{"compound": "double perovskite NbAlCa₂O₆", "system": "at 300 kelvin", "method": "r2SCAN meta-GGA", "κL ∥ a (within one 100 nm grain) [W/(m K)]": 4.8, "grain-interior phonon thermal conductivity parallel to b at 100 nm grain size [W/(m K)]": 4.6, "κL ∥ c (within one 100 nm grain) [W/(m K)]": 4.8}
{"compound": "Zr2TaVGe2", "space_group": "Immm", "method": "r2SCAN meta-GGA", "Debye characteristic temperature from elastic data [K]": 393.5}
{"compound": "CaScO₅As", "space_group": "#15", "system": "conduction electrons", "method": "r2SCAN + spin-orbit coupling", "thermoelectric power at room temperature and a carrier density of 1e+18 cm⁻³ [μV/K]": -408, "thermoelectric power at room temperature and a carrier density of 1e+19 cm⁻³ [μV/K]": -217, "thermoelectric power at room temperature and a carrier density of 1e+20 cm⁻³ [μV/K]": -72}
{"compound": "lanthanum bismuth oxide La₃BiO₆", "space_group": "#148", "system": "Alᵢ center", "method": "r2SCAN, against HSE06's band edges", "EA − EV [eV]": 2.37}
{"compound": "lithium strontium iridium oxide LiSr₃IrO₆", "space_group": "#15", "system": "(010)-oriented surface, 2 Sr termination above 2 O", "method": "r2SCAN meta-GGA", "γ_surf [J m⁻²]": 1.02}
{"compound": "In3Ga2As4P", "space_group": "Cm", "method": "optB86b-vdW", "remark": "doubtful: it includes the strain energy of another functional's geometry", "energy of mixing ΔE_mix (reference states: Ga₅As₄P and In₅As₄P, both in space group Imm2) [meV per atom]": 16.89}
{"compound": "P63mc BeO(10-10) on Pnnm FeAs2(101), fit 2", "method": "r2SCAN+rVV10 with HSE06 band edges", "ΔEv (BeO relative to FeAs₂) [eV]": -3.48, "ΔEc (BeO relative to FeAs₂) [eV]": 4.79}
{"compound": "Sc₂P₃N₇", "space_group": "#113", "method": "r2SCAN shifted to the HSE06 gap", "long-wavelength limit of the optical refractive index n∞": 2.24, "high-frequency relative permittivity": 5.00, "real part of the complex refractive index at 589 nm": 2.29, "long-wavelength birefringence": 0.079, "Δn at 589 nm": 0.089, "Abbe number Vd": 31}
{"compound": "Li₂Ca₂P₆O₁₈·8H₂O", "space_group": "#2", "method": "r2SCAN meta-GGA", "E_hull [meV per atom]": 28, "cohesive energy of the solid [eV/atom]": 4.57, "mass per unit volume [g cm⁻³]": 2.25}
{"compound": "K2NaInAs2", "space_group": "Ibam", "method": "r2SCAN+rVV10", "shear modulus μ [GPa]": 14.8, "Young's modulus E [GPa]": 37.1, "Poisson's ratio": 0.26, "mass per unit volume [g cm⁻³]": 3.53, "modulus of hydrostatic compression [GPa]": 25.4, "universal elastic anisotropy index": 0.41, "lab value": "K2NaInAs2 (orthorhombic): density = 3.461 g/cm³ (calculated from X-ray cell)"}
{"compound": "Ag2In2Se3S", "space_group": "C2", "system": "F on Se's site, site 2a at 0 0.76 0", "method": "r2SCAN+rVV10 with HSE06 band edges", "E(+1/0) - E_VBM [eV]": 1.15, "E_CBM - E(+1/0) [eV]": 0.01}
{"compound": "tetragonal zirconium dioxide", "system": "Al_{Zr} center", "method": "HSE06 hybrid DFT", "remark": "further charges may be stable", "E(+1/-1) - E_VBM [eV]": 1.56, "E_CBM - E(+1/-1) [eV]": 4.16}
{"compound": "titanium nickel germanide TiNiGe", "space_group": "#62", "method": "r2SCAN+rVV10", "E_f [eV/atom]": -0.73}
{"compound": "larnite (dicalcium silicate)", "system": "(001)-oriented surface, CaO termination above O, from the bulk band edges", "method": "HSE06 hybrid DFT", "surface ionization energy [eV]": 5.76}
{"compound": "Ba2InWO6", "space_group": "I4/mmm", "method": "r2SCAN+U", "magnitude of ms(W) with SOC [μB]": 0.40}
{"compound": "C₁₂H₁₀AgN₅O₃", "space_group": "#2", "method": "r2SCAN+rVV10", "shortest C–H bond length [Å]": 1.08, "shortest O–N bond length [Å]": 1.25, "nearest-neighbour N–N distance [Å]": 1.31, "shortest C–N bond length [Å]": 1.34, "shortest Ag–N bond length [Å]": 2.18}